Mn2AuSnS4 (I-42m)
functional: vdW-DF-C09
magnetic moment: 0.00 μB per formula unit

Ge2SiO6 (C2)
functional: r2SCAN
magnetic moment: 0.00 μB per formula unit